{"formula": "Rh4NiIrAl6", "sg": "I4/mmm", "xc": "DFT (LDA)", "cell volume V (Z = 2) [Å³]": 306.3, "volume per atom [Å³]": 12.76}
{"formula": "ScAl2BN4", "sg": "P3m1", "xc": "DFT-r2SCAN", "unit cell volume (Z = 1) [Å³]": 82.46}